First-principles data

Formula	Symmetry	System	Theory	Remark	Result
AlScCO	R-3m	hole carriers	r2SCAN + SOC	The undoped crystal's own electrons and holes change the coefficient by 10 μV/K or more up to 10¹⁸ per cm³ at 600 K and up to 10¹⁹ at 900 K, and the second set's often at heavier doping and lower temperature too. Those values hang on the gap, and on giving electrons and holes the same relaxation time. r2SCAN usually makes a gap too narrow. HSE06 gives these bands a gap of 1.18 eV	Seebeck coefficient at 600 K (doping 1e+18 per cm³) 460 μV/K; Seebeck coefficient at 600 K (doping 1e+19 per cm³) 410 μV/K; Seebeck coefficient at 600 K (doping 1e+20 per cm³) 214 μV/K; Seebeck coefficient at 600 K (doping 1e+21 per cm³) 46 μV/K
LiBaGe2	Pnma	holes	r2SCAN + SOC	The undoped crystal's own electrons and holes change the coefficient by 10 μV/K or more up to 10²¹ per cm³ at 300 K, up to 10²¹ at 600 K and up to 10²¹ at 900 K, and the second set's often at heavier doping and lower temperature too. Those values hang on the overlap, and on giving electrons and holes the same relaxation time. r2SCAN can close a real gap. HSE06 gives these bands no gap	Seebeck coefficient at 600 K (doping 1e+18 per cm³) 2 μV/K; Seebeck coefficient at 600 K (doping 1e+19 per cm³) 2 μV/K; Seebeck coefficient at 600 K (doping 1e+20 per cm³) 2 μV/K; Seebeck coefficient at 600 K (doping 1e+21 per cm³) 1 μV/K
beta-disodium disulfide	-	hole carriers	HSE06 + SOC	-	Seebeck coefficient at 600 K (doping 1e+18 per cm³) 765 μV/K; Seebeck coefficient at 600 K (doping 1e+19 per cm³) 567 μV/K; Seebeck coefficient at 600 K (doping 1e+20 per cm³) 370 μV/K; Seebeck coefficient at 600 K (doping 1e+21 per cm³) 183 μV/K
Cd5(BO3)3F	Cm	electrons	HSE06 + SOC	-	Seebeck coefficient at 600 K (doping 1e+18 per cm³) -465 μV/K; Seebeck coefficient at 600 K (doping 1e+19 per cm³) -270 μV/K; Seebeck coefficient at 600 K (doping 1e+20 per cm³) -104 μV/K
NaPO3NH3 (monosodium phosphoramidate)	P6_3	CB electrons	HSE06 + SOC	-	Seebeck coefficient at 600 K (doping 1e+18 per cm³) -495 μV/K; Seebeck coefficient at 600 K (doping 1e+19 per cm³) -300 μV/K; Seebeck coefficient at 600 K (doping 1e+20 per cm³) -125 μV/K
delafossite-type NbCuN2	-	CB electrons	r2SCAN + SOC	The undoped crystal's own electrons and holes change the coefficient by 10 μV/K or more up to 10¹⁸ per cm³ at 600 K and up to 10¹⁹ at 900 K, and the second set's often at heavier doping and lower temperature too. Those values hang on the gap, and on giving electrons and holes the same relaxation time. r2SCAN usually makes a gap too narrow. HSE06 gives these bands a gap of 1.12 eV	Seebeck coefficient at 600 K (doping 1e+18 per cm³) -324 μV/K; Seebeck coefficient at 600 K (doping 1e+19 per cm³) -394 μV/K; Seebeck coefficient at 600 K (doping 1e+20 per cm³) -217 μV/K; Seebeck coefficient at 600 K (doping 1e+21 per cm³) -96 μV/K
Ba2B10O17	P-1	hole carriers	HSE06 + SOC	The holes are so heavy that they may hop rather than move in bands, which the calculation assumes	Seebeck coefficient at 600 K (doping 1e+18 per cm³) 755 μV/K; Seebeck coefficient at 600 K (doping 1e+19 per cm³) 557 μV/K; Seebeck coefficient at 600 K (doping 1e+20 per cm³) 359 μV/K; Seebeck coefficient at 600 K (doping 1e+21 per cm³) 162 μV/K
HgCd3S4	P-43m	electrons	HSE06 + SOC	-	Seebeck coefficient at 600 K (doping 1e+18 per cm³) -341 μV/K; Seebeck coefficient at 600 K (doping 1e+19 per cm³) -160 μV/K; Seebeck coefficient at 600 K (doping 1e+20 per cm³) -50 μV/K
InMg2BiO6	R3	CB electrons	HSE06 + SOC	-	Seebeck coefficient at 600 K (doping 1e+18 per cm³) -451 μV/K; Seebeck coefficient at 600 K (doping 1e+19 per cm³) -257 μV/K; Seebeck coefficient at 600 K (doping 1e+20 per cm³) -97 μV/K
alpha-B2O3	P3121	electrons	HSE06 + SOC	-	Seebeck coefficient at 600 K (doping 1e+18 per cm³) -733 μV/K; Seebeck coefficient at 600 K (doping 1e+19 per cm³) -535 μV/K; Seebeck coefficient at 600 K (doping 1e+20 per cm³) -338 μV/K; Seebeck coefficient at 600 K (doping 1e+21 per cm³) -156 μV/K
ordered Ba1.5Sr0.5GeO4	P-3m1	hole carriers	r2SCAN + SOC	The holes are so heavy that they may hop rather than move in bands, which the calculation assumes	Seebeck coefficient at 600 K (doping 1e+18 per cm³) 851 μV/K; Seebeck coefficient at 600 K (doping 1e+19 per cm³) 652 μV/K; Seebeck coefficient at 600 K (doping 1e+20 per cm³) 455 μV/K; Seebeck coefficient at 600 K (doping 1e+21 per cm³) 261 μV/K
ThOS (thorium oxysulfide)	P4/nmm	CB electrons	HSE06 + SOC	-	Seebeck coefficient at 600 K (doping 1e+18 per cm³) -485 μV/K; Seebeck coefficient at 600 K (doping 1e+19 per cm³) -289 μV/K; Seebeck coefficient at 600 K (doping 1e+20 per cm³) -117 μV/K
zircon-type calcium chromate	-	hole carriers	r2SCAN + SOC	-	Seebeck coefficient at 600 K (doping 1e+18 per cm³) 836 μV/K; Seebeck coefficient at 600 K (doping 1e+19 per cm³) 638 μV/K; Seebeck coefficient at 600 K (doping 1e+20 per cm³) 441 μV/K; Seebeck coefficient at 600 K (doping 1e+21 per cm³) 251 μV/K
VAgTeO6	P-31c	CB electrons	r2SCAN + SOC	The undoped crystal's own electrons and holes change the coefficient by 10 μV/K or more up to 10¹⁹ per cm³ at 300 K, up to 10²⁰ at 600 K and up to 10²⁰ at 900 K, and the second set's often at heavier doping and lower temperature too. Those values hang on the gap, and on giving electrons and holes the same relaxation time. r2SCAN usually makes a gap too narrow. HSE06 gives these bands a gap of 1.08 eV	Seebeck coefficient at 600 K (doping 1e+18 per cm³) -62 μV/K; Seebeck coefficient at 600 K (doping 1e+19 per cm³) -77 μV/K; Seebeck coefficient at 600 K (doping 1e+20 per cm³) -158 μV/K; Seebeck coefficient at 600 K (doping 1e+21 per cm³) -74 μV/K
Ag2BaSiTe2Se2	C2	hole carriers	r2SCAN + SOC	The undoped crystal's own electrons and holes change the coefficient by 10 μV/K or more up to 10¹⁸ per cm³ at 600 K and up to 10¹⁹ at 900 K, and the second set's often at heavier doping and lower temperature too. Those values hang on the gap, and on giving electrons and holes the same relaxation time. r2SCAN usually makes a gap too narrow. HSE06 gives these bands a gap of 0.93 eV	Seebeck coefficient at 600 K (doping 1e+18 per cm³) 446 μV/K; Seebeck coefficient at 600 K (doping 1e+19 per cm³) 268 μV/K; Seebeck coefficient at 600 K (doping 1e+20 per cm³) 104 μV/K
CdAg2GeS4	Pna2_1	hole carriers	r2SCAN + SOC	-	Seebeck coefficient at 600 K (doping 1e+18 per cm³) 708 μV/K; Seebeck coefficient at 600 K (doping 1e+19 per cm³) 510 μV/K; Seebeck coefficient at 600 K (doping 1e+20 per cm³) 315 μV/K; Seebeck coefficient at 600 K (doping 1e+21 per cm³) 139 μV/K
AgGaGeSe4	I-4	electrons	HSE06 + SOC	-	Seebeck coefficient at 600 K (doping 1e+18 per cm³) -418 μV/K; Seebeck coefficient at 600 K (doping 1e+19 per cm³) -234 μV/K; Seebeck coefficient at 600 K (doping 1e+20 per cm³) -131 μV/K; Seebeck coefficient at 600 K (doping 1e+21 per cm³) -83 μV/K
SnCu2Te3	Imm2	hole carriers	HSE06 + SOC	-	Seebeck coefficient at 600 K (doping 1e+18 per cm³) -26 μV/K; Seebeck coefficient at 600 K (doping 1e+19 per cm³) 0 μV/K; Seebeck coefficient at 600 K (doping 1e+20 per cm³) 113 μV/K; Seebeck coefficient at 600 K (doping 1e+21 per cm³) 55 μV/K
Ga4HgAs4S	R3m	CB electrons	r2SCAN + SOC	The undoped crystal's own electrons and holes change the coefficient by 10 μV/K or more up to 10¹⁸ per cm³ at 900 K, and the second set's often at heavier doping and lower temperature too. Those values hang on the gap, and on giving electrons and holes the same relaxation time. r2SCAN usually makes a gap too narrow. HSE06 gives these bands a gap of 1.01 eV	Seebeck coefficient at 600 K (doping 1e+18 per cm³) -226 μV/K; Seebeck coefficient at 600 K (doping 1e+19 per cm³) -87 μV/K
YCl3 (yttrium(III) chloride)	C2/m	hole carriers	HSE06 + SOC	-	Seebeck coefficient at 600 K (doping 1e+18 per cm³) 703 μV/K; Seebeck coefficient at 600 K (doping 1e+19 per cm³) 505 μV/K; Seebeck coefficient at 600 K (doping 1e+20 per cm³) 310 μV/K; Seebeck coefficient at 600 K (doping 1e+21 per cm³) 133 μV/K
KSbF6	P42/mcm	electrons	r2SCAN + SOC	-	Seebeck coefficient at 600 K (doping 1e+18 per cm³) -571 μV/K; Seebeck coefficient at 600 K (doping 1e+19 per cm³) -374 μV/K; Seebeck coefficient at 600 K (doping 1e+20 per cm³) -187 μV/K; Seebeck coefficient at 600 K (doping 1e+21 per cm³) -52 μV/K
Cd(OH)Cl	P63mc	holes	r2SCAN + SOC	-	Seebeck coefficient at 600 K (doping 1e+18 per cm³) 836 μV/K; Seebeck coefficient at 600 K (doping 1e+19 per cm³) 638 μV/K; Seebeck coefficient at 600 K (doping 1e+20 per cm³) 439 μV/K; Seebeck coefficient at 600 K (doping 1e+21 per cm³) 241 μV/K
NbCuO3	P2_1/c	hole carriers	HSE06 + SOC	-	Seebeck coefficient at 600 K (doping 1e+18 per cm³) 784 μV/K; Seebeck coefficient at 600 K (doping 1e+19 per cm³) 586 μV/K; Seebeck coefficient at 600 K (doping 1e+20 per cm³) 388 μV/K; Seebeck coefficient at 600 K (doping 1e+21 per cm³) 192 μV/K
TiSrBaO4	I4mm	hole carriers	r2SCAN + SOC	-	Seebeck coefficient at 600 K (doping 1e+18 per cm³) 809 μV/K; Seebeck coefficient at 600 K (doping 1e+19 per cm³) 610 μV/K; Seebeck coefficient at 600 K (doping 1e+20 per cm³) 412 μV/K; Seebeck coefficient at 600 K (doping 1e+21 per cm³) 220 μV/K
Ga5As3S3	Pmm2	hole carriers	HSE06 + SOC	-	Seebeck coefficient at 600 K (doping 1e+18 per cm³) 500 μV/K; Seebeck coefficient at 600 K (doping 1e+19 per cm³) 302 μV/K; Seebeck coefficient at 600 K (doping 1e+20 per cm³) 116 μV/K
SrYGa3O7	Cmm2	holes	r2SCAN + SOC	-	Seebeck coefficient at 600 K (doping 1e+18 per cm³) 791 μV/K; Seebeck coefficient at 600 K (doping 1e+19 per cm³) 593 μV/K; Seebeck coefficient at 600 K (doping 1e+20 per cm³) 395 μV/K; Seebeck coefficient at 600 K (doping 1e+21 per cm³) 198 μV/K
alpha-tellurium dioxide	-	hole carriers	r2SCAN + SOC	-	Seebeck coefficient at 600 K (doping 1e+18 per cm³) 798 μV/K; Seebeck coefficient at 600 K (doping 1e+19 per cm³) 600 μV/K; Seebeck coefficient at 600 K (doping 1e+20 per cm³) 402 μV/K; Seebeck coefficient at 600 K (doping 1e+21 per cm³) 206 μV/K
NiSi3P4	I-42m	hole carriers	r2SCAN + SOC	The undoped crystal's own electrons and holes change the coefficient by 10 μV/K or more up to 10¹⁹ per cm³ at 600 K and up to 10²⁰ at 900 K, and the second set's often at heavier doping and lower temperature too. Those values hang on the gap, and on giving electrons and holes the same relaxation time. r2SCAN usually makes a gap too narrow. HSE06 gives these bands a gap of 0.90 eV	Seebeck coefficient at 600 K (doping 1e+18 per cm³) 196 μV/K; Seebeck coefficient at 600 K (doping 1e+19 per cm³) 414 μV/K; Seebeck coefficient at 600 K (doping 1e+20 per cm³) 255 μV/K; Seebeck coefficient at 600 K (doping 1e+21 per cm³) 120 μV/K
alpha-lanthanum disulfide	P2_1/c	CB electrons	HSE06 + SOC	-	Seebeck coefficient at 600 K (doping 1e+18 per cm³) -466 μV/K; Seebeck coefficient at 600 K (doping 1e+19 per cm³) -271 μV/K; Seebeck coefficient at 600 K (doping 1e+20 per cm³) -104 μV/K
Rb3Nb(O2)4 (rubidium tetraperoxoniobate)	I-42m	CB electrons	r2SCAN + SOC	-	Seebeck coefficient at 600 K (doping 1e+18 per cm³) -700 μV/K; Seebeck coefficient at 600 K (doping 1e+19 per cm³) -502 μV/K; Seebeck coefficient at 600 K (doping 1e+20 per cm³) -305 μV/K; Seebeck coefficient at 600 K (doping 1e+21 per cm³) -116 μV/K
In2SrN2	P6_3/mmc	hole carriers	r2SCAN + SOC	The undoped crystal's own electrons and holes change the coefficient by 10 μV/K or more up to 10¹⁹ per cm³ at 900 K, and the second set's often at heavier doping and lower temperature too. Those values hang on the gap, and on giving electrons and holes the same relaxation time. r2SCAN usually makes a gap too narrow. HSE06 gives these bands a gap of 1.12 eV	Seebeck coefficient at 600 K (doping 1e+18 per cm³) 553 μV/K; Seebeck coefficient at 600 K (doping 1e+19 per cm³) 364 μV/K; Seebeck coefficient at 600 K (doping 1e+20 per cm³) 174 μV/K
CuAl2AsSe2	I-4m2	electrons	HSE06 + SOC	-	Seebeck coefficient at 600 K (doping 1e+18 per cm³) -410 μV/K; Seebeck coefficient at 600 K (doping 1e+19 per cm³) -224 μV/K; Seebeck coefficient at 600 K (doping 1e+20 per cm³) -107 μV/K